Simulation summary

Task: estimate the DFT (r2SCAN) result for RuGa in Pnma.
Answer: volume of the conventional unit cell (8 atoms) 117.6 Å³ and volume per atom 14.70 Å³

Task: estimate the PET-OMat (a learned potential that was trained on PBE), at its own relaxed structure and not DFT's result for L12 FePd<sub>3</sub>.
Answer: unit cell volume (Z = 1) 58.76 Å³

Task: estimate the r²SCAN-L result for AgGaSO5 in C2/c.
Answer: cell volume V 376.3 Å³, number of formula units Z 4 and volume per atom 11.76 Å³

Task: estimate the PET-OMAD-S (machine-learned potential) result for In2Ga2SbAs3 in P4mm.
Answer: volume of the conventional unit cell 176.0 Å³ and number of atoms in the cell 8